{"compound": "Pt3RuSiGe3", "space_group": "Pm", "method": "PET-OMat-S (machine-learned potential)", "cell volume V [Å³]": 128.1, "number of formula units Z": 1}
{"compound": "PtNiGe2", "space_group": "Pmc2_1", "method": "PET-OMat-S (machine-learned potential)", "volume of the conventional unit cell [Å³]": 121.9, "number of atoms in the cell": 8}
{"compound": "Bi2CoSnO6", "space_group": "Pc", "method": "r2SCAN+U+rVV10", "cell volume V (Z = 4) [Å³]": 524.8}
{"compound": "zinc-blende MgS", "method": "r2SCAN-L", "unit-cell volume [Å³]": 178.0, "number of atoms in the cell": 8}
{"compound": "YCI", "space_group": "C2/m", "method": "r2SCAN+rVV10", "unit cell volume (12 atoms) [Å³]": 294.8}
{"compound": "Th5N6H2", "space_group": "R-3m", "method": "r²SCAN", "unit-cell volume (hexagonal axes, 39 atoms) [Å³]": 628.3}
{"compound": "CrAl", "space_group": "Fd-3m", "method": "HSE06", "unit cell volume [Å³]": 235.9, "number of formula units Z": 8}
{"compound": "Ca4HfN4", "space_group": "P-1", "method": "PET-OMat-S (machine-learned potential)", "volume of the unit cell (Z = 2) [Å³]": 307.1}
{"compound": "BaLa2Zn", "space_group": "P4/mmm", "method": "r²SCAN", "unit cell volume (Z = 1) [Å³]": 152.2}
{"compound": "Au2Ag8Zn", "space_group": "C2/m", "method": "r²SCAN", "unit-cell volume [Å³]": 374.9, "number of atoms in the cell": 22, "volume per atom [Å³]": 17.04}
{"compound": "stolzite (PbWO4)", "method": "BEEF-vdW", "unit cell volume [Å³]": 384.2, "number of atoms in the cell": 24, "volume per atom [Å³]": 16.01}
{"compound": "Mg3Rh4In", "space_group": "R-3m", "method": "r²SCAN", "volume of the conventional unit cell (hexagonal axes, 24 atoms) [Å³]": 364.8, "volume per atom [Å³]": 15.20}
{"compound": "alpha-WC", "method": "PET-OMat-S (machine-learned potential)", "volume of the unit cell [Å³]": 21.15, "number of formula units Z": 1}
{"compound": "Lu3Y(BO3)4", "space_group": "R3m", "method": "r²SCAN", "cell volume V (hexagonal axes, Z = 3) [Å³]": 639.6}
{"compound": "Na2CoMnO4", "space_group": "I-4m2", "method": "PW91", "remark": "doubtful", "unit cell volume (Z = 2) [Å³]": 167.6}
{"compound": "SiTa", "space_group": "I-4m2", "method": "PBE", "cell volume V [Å³]": 67.72, "number of atoms in the cell": 4}